| Compound | Space group | Case | Method | Remark | Result |
|---|---|---|---|---|---|
| In3O2F5 | Pnma | temp. 300 K | DFT (r2SCAN) | - | cubic anharmonic force as a percentage of the harmonic force at classical thermal displacements 16; % of heat-carrying phonon scattering from 4ph processes 8; tunnelling contribution as a percentage of thermal conductivity 23 |
| La5GdN6 | P1 | - | DFT (r2SCAN) | - | Gd-site Vzz 5.41 ×10²¹ V/m²; gadolinium electric field gradient (EFG) asymmetry parameter 0.63; Gd quadrupolar coupling constant CQ (absolute value) 166 MHz; highest Gd NQR frequency 88.3 MHz |
| La4Au3Ge | Pmm2 | - | DFT (r2SCAN) | - | shear modulus G 18.6 GPa; Young's modulus (Y) 51.2 GPa; transverse contraction ratio 0.37; density ρ 9.09 g/cc; bulk modulus 67.4 GPa; universal elastic anisotropy index 1.5 |
| MgNiO3 | Pnma | (001) surface, 4.9 Å film | DFT (r2SCAN) | - | γ_surf 1.5 J m-2 |
| BaRhSn4 | Cmcm | (010) surface | RPBE | - | E_ads of CO (RPBE) -0.18 eV; E_ads of COOH (RPBE) -0.09 eV; E_ads(CO) − E_ads(COOH) (RPBE) -0.09 eV |
| amorphous 42.9Al2O3-48.6MgO-8.6ZrO2 (mol%) | - | - | r2SCAN+rVV10 | a learned potential made the glass | Cahill-Pohl minimum thermal conductivity at room temperature 1.4 W/(m·K); Cahill–Pohl κ_min in the high-temperature limit 1.7 W/(m·K); longitudinal acoustic (LA) sound velocity vLA 7.40 km/s; transverse sound speed cT 4.08 km/s |
| AgMg2AlTe4 | I-42m | Te monovacancy | hybrid DFT (HSE06) | - | (2+/0) defect level above the top of the valence band 0.98 eV; (2+/0) defect level below the bottom of the conduction band 1.69 eV; (0/-) defect level above the top of the valence band 1.95 eV; (0/-) defect level below the bottom of the conduction band 0.72 eV; (-/2-) defect level above the top of the valence band 2.45 eV; (-/2-) defect level below the bottom of the conduction band 0.22 eV |
| SiH4 | I-43m | - | RS-DDH | - | computed band-gap energy 10.5 eV |
| B4P3Sb | Amm2 | - | DFT (r2SCAN) | - | a-axis length 3.330 Å; b 6.683 Å; lattice parameter c 9.472 Å; density ρ 4.063 g/cc; average nearest-neighbor distance 1.991 Å |
| Cu9In2Ge | P4/mmm | +2% (110) biaxial strain | DFT (r2SCAN) | - | electronic DOS in a window of about ±0.4 eV centered on the Fermi energy 0.297 states/eV per atom; strain energy per atom 7.231 meV/atom; half-trace of the in-plane stress tensor (compression negative) 4.169 GPa |
| NbPd | - | (100) film, about 9 Å thick (on the ordered crystal's own axes) | DFT (PBEsol) | - | E_vac − EF 4.5 eV |
| Nb3V8Mo | P3m1 | - | DFT (r2SCAN) | - | formation energy -0.1 eV per atom |
| Fe2PaF11 | Ibam | - | r2SCAN+U | - | average volume per atom 13 Å³ per atom |
| Ba2Sr5 | C2/m | - | DFT (r2SCAN) | - | average volume per atom 58 Å³ per atom |
| C12H14ClN4O7Re | P-1 | - | r2SCAN+rVV10 | - | Re-site Vzz -12.4 ×10²¹ V/m²; rhenium electric field gradient (EFG) asymmetry parameter 0.31; Re quadrupolar coupling constant CQ (absolute value) 584 MHz; highest Re NQR frequency 172 MHz; Cl-site Vzz 0.47 ×10²¹ V/m²; chlorine electric field gradient (EFG) asymmetry parameter 0.41 |
| Na5LiNi2(CO3)2(PO4)2 | Pm | - | r2SCAN+U | - | 3d orbital population per Ni atom (occupied states) 8.2; centroid of the occupied Ni 3d PDOS (E_VBM = 0) -2.33 eV; 2p orbital population per C atom (occupied states) 1.4; centroid of the occupied C 2p PDOS (E_VBM = 0) -6.11 eV; 3p orbital population per P atom (occupied states) 1.1; centroid of the occupied P 3p PDOS (E_VBM = 0) -5.14 eV |
| ErAcO3 | Pnma | - | DFT (r2SCAN) | - | electron effective mass along b 0.35 m0; me* along a 0.36 m0; me* along c 0.38 m0 |
| VMoO5 | P4/n | - | HSE06+D3 | D3 may have made this false; in its own antiferromagnetic order | magnetization M 0.0 μB/atom |
| HgP | R-3m | - | r2SCAN+rVV10 shifted to the HSE06 gap | - | n(E ⊥ c) at 589 nm 3.66; refractive index at 589 nm for light polarized along c 4.00 |
| MgAg2Al2 | C2/m | - | EAM (force field) | doubtful: it relaxed to a cell whose proportions differ from the given one's by over 8% | K0 82 GPa |
| InGeP | P3m1 | - | hybrid DFT (HSE06) | - | computed band-gap energy 0.7 eV |
| WCo | Pmma | -0.75% biaxial strain in the (001) plane | DFT (r2SCAN) | - | average volume per atom 13 Å³ per atom |
| epsilon-MoO3 | - | - | rVV10 | - | lowest zone-center optical phonon frequency (negative if imaginary) 92.10 1/cm |
| C12H16N2O4S2 | P21 | - | r2SCAN+rVV10 | - | 2p orbital population per N atom (occupied states) 3.6; centroid of the occupied N 2p PDOS (E_VBM = 0) -6.22 eV; 3p orbital population per S atom (occupied states) 3.5; centroid of the occupied S 3p PDOS (E_VBM = 0) -2.41 eV |
| Ti2CS | P63/mmc | - | BLYP | - | formation energy -1.2 eV per atom |
| LaAl3(BO3)4 | R32 | CB electrons | HSE06 + spin-orbit coupling | - | Seebeck coefficient α for a doping density of 1e+18/cm³ at 900 K -747 μV/K; Seebeck coefficient α for a doping density of 1e+19/cm³ at 900 K -549 μV/K; Seebeck coefficient α for a doping density of 1e+20/cm³ at 900 K -351 μV/K; Seebeck coefficient α for a doping density of 1e+21/cm³ at 900 K -155 μV/K |
| MgMn4S8 | F-43m | - | DFT (r2SCAN) | - | average QTAIM atomic volume of Mg 6.2 Å3; average QTAIM atomic volume of Mn 9.6 Å3; average QTAIM atomic volume of S 25.9 Å3 |
| SiO2(001) [I-42d]/cubic Tl2PtCl6(111), coincidence cell 3 | - | - | r2SCAN+rVV10 | - | ideal work of separation 0.705 J m-2; minimum atom–atom distance between film and substrate 2.03 Å; interfacial dipole 2.35 eV |
| (001) MgAu8Al2 surface | C2/m | 12.4 Å thick | WC | - | computed band-gap energy 0.0 eV |
| mariinskite (BeCr2O4) | - | - | r2SCAN+U | - | magnetization M 0.0 μB/atom |
| AuInSn | F-43m | - | DFT (r2SCAN) | - | 11 component of the elastic stiffness tensor in Voigt notation 96.6 GPa; 12 component of the elastic stiffness tensor in Voigt notation 61.1 GPa; 44 component of the elastic stiffness tensor in Voigt notation 17.4 GPa |
| YbIn2Se4 | Cccm | - | r2SCAN+rVV10 | - | 44 component of the elastic stiffness tensor in Voigt notation 9.8 GPa; 55 component of the elastic stiffness tensor in Voigt notation 18.1 GPa; 66 component of the elastic stiffness tensor in Voigt notation 14.8 GPa |